DFT results

[r2SCAN+rVV10] Mg2CuInSe4 (Cm): unit cell volume (Z = 2) = 402.1 Å³, volume per atom = 25.13 Å³
[r2SCAN meta-GGA] Ca6ZrSe8 (Fm-3m): unit cell volume = 1634 Å³, number of atoms in the cell = 60
[r2SCAN+U] NiGaCrO4 (P4_122): unit cell volume = 283.1 Å³, number of formula units Z = 4
[r2SCAN meta-GGA] Li3AsO4 (Pmn21): unit cell volume = 165.8 Å³, number of formula units Z = 2, volume per atom = 10.36 Å³
[r2SCAN meta-GGA] Cs2CeI5Br (Cm): unit cell volume (18 atoms) = 840.0 Å³, volume per atom = 46.67 Å³
[MACE-MPA-0 (machine-learned potential)] Sr6MgCdIr2O12 (R32): unit cell volume (hexagonal axes) = 953.4 Å³, number of formula units Z = 3
[HSE06 hybrid DFT] MgSc2O4 (R3m): unit cell volume (hexagonal axes) = 496.4 Å³, number of formula units Z = 6
[r2SCAN meta-GGA] RuIrNiAl3 (P3m1): unit cell volume (Z = 1) = 76.99 Å³, volume per atom = 12.83 Å³